SrMgSnP2O8 (space group P-1) by DFT (r2SCAN) -> elastic constant (C45) -7.0 GPa, elastic constant (C46) -4.8 GPa, elastic constant (C56) 7.7 GPa
Ga2SeS (space group R3m) by r²SCAN+rVV10 -> bulk modulus 34 GPa
Sr3ScB3O9 (space group R-3) by DFT (r2SCAN) -> mean Bader charge (Sr) 1.65 e, mean Bader charge (Sc) 2.15 e, mean Bader charge (B) 2.40 e, mean Bader charge (O) -1.59 e
a-ZrO2–HfO2–Ta2O5–TiO2 (35 mol% ZrO2, 31.6 mol% HfO2, 13 mol% Ta2O5, 20.3 mol% TiO2) by r²SCAN+rVV10 (remark: a learned potential made the glass) -> mean Born charge (Hf) 5.21 e, mean Born charge (O) -2.53 e, mean Born charge (Ta) 5.97 e, mean Born charge (Ti) 4.91 e, mean Born charge (Zr) 5.28 e
SbPS4 (space group P-1), interstitial S by r²SCAN+rVV10 with HSE06 band edges -> unpaired electrons (charge +2) 0.00, unpaired electrons (charge +1) 1, unpaired electrons (charge 0) 0.00, unpaired electrons (charge -2) 0.00
Pt3RuSc4(100) surface (space group P4/mmm), top layer half a plane of Sc, then RuPt3 by DFT (r2SCAN) -> surface energy 2.10 J/m²
PbNiLuLi (space group F-43m), under biaxial strain of +0.5% in the (001) plane by DFT (LDA) (remark: doubtful: the gap is so narrow that the bands may be inverted) -> electron effective mass 0.64 electron masses
Si1−xGex (x = 0.0625)/Si1−xGex (x = 0.5) heterostructure, (001) orientation, at the in-plane lattice constant of Si0.625Ge0.375 by HSE06 with spin–orbit coupling -> electron barrier from the first layer into the second 0.373 eV, hole barrier from the first layer into the second -0.301 eV, computed first layer's gap 0.892 eV, computed second layer's gap 0.965 eV
Mn3MgY4O12 (space group P-1) by r²SCAN+U (remark: without LO-TO splitting) -> highest zone-center phonon 636 cm⁻¹
C16H16CdN6O8 (space group P-1) by r²SCAN+rVV10 -> elastic constant (C11) 22.0 GPa, elastic constant (C12) 16.4 GPa, elastic constant (C13) 19.7 GPa, elastic constant (C22) 96.8 GPa, elastic constant (C23) 33.3 GPa, elastic constant (C33) 44.0 GPa
YPrTl2Se4 (space group P2/m) by r²SCAN+rVV10 (remark: 4f levels left out) -> energy above hull 6 meV/atom, density 6.67 g/cm³, formation energy with spin-orbit coupling -1.553 eV/atom
ErNaCs2Cl6 (space group Fm-3m), electron transport by hybrid DFT (HSE06) -> Seebeck coefficient at 600 K (doping 1e+18 per cm³) -734 μV/K, Seebeck coefficient at 600 K (doping 1e+19 per cm³) -536 μV/K, Seebeck coefficient at 600 K (doping 1e+20 per cm³) -340 μV/K, Seebeck coefficient at 600 K (doping 1e+21 per cm³) -158 μV/K
SnZn3Sb3 (space group R-3) by r²SCAN+rVV10 -> volume 25.4 Å³ per atom
C16H20N6O8Zn (space group P-1) by r²SCAN+rVV10 -> energy above hull 169 meV/atom, cohesive energy 4.81 eV/atom, density 1.91 g/cm³
FeAg2GdO4 (space group P-3m1) by r²SCAN+U -> distance to the next valence band of its spin 0.01 eV
Pd4NiSc5 (space group P4/mmm) by DFT (r2SCAN) -> interband ε2 (0.5 eV) 10, interband ε2 (0.75 eV) 11, interband ε2 (1 eV) 16, interband ε2 (1.25 eV) 8.9, interband ε2 (1.5 eV) 6.0, interband ε2 (2 eV) 6.4